Calculated properties

Crystal  Symmetry  Method  Result
Cd6Si6O17(OH)2  P-1  r²SCAN  mean Bader effective charge QB of Cd 1.39 e; mean Bader effective charge QB of H 0.59 e; mean Bader effective charge QB of Si 3.33 e; mean Bader effective charge QB of O -1.55 e
CaLaIr  Pnma  r²SCAN  mean Bader effective charge QB of Ca 1.29 e; mean Bader effective charge QB of La 1.09 e; mean Bader effective charge QB of Ir -2.38 e